optB88-vdW run on hcp Zn (P63/mmc) finished: elastic stiffness constant C66 = 62.3 GPa [experiment: C66 = 67 GPa (hcp, single crystal)]